BEEF-vdW gives intermetallic RuPt2AgCu4 (space group #166) (remark: another spin order may be lower) a net magnetic moment per formula unit of 2.08 μB.